{"formula": "CoYSi2", "sg": "Cmcm", "xc": "r2SCAN", "D_calc [g/cm^3]": 5.26, "energy relative to the most stable decomposition products [meV per atom]": -6, "cohesive energy (E_coh) [eV atom⁻¹]": 5.29, "DOS at the Fermi level [per eV per atom]": 0.44}
{"formula": "YPt", "sg": "Pm-3m", "xc": "r2SCAN", "enthalpy of formation [eV atom⁻¹]": -1.27, "expt.": "YPt (phase not stated): formation enthalpy = -208 kJ/mol (298 K, high temperature calorimetry)"}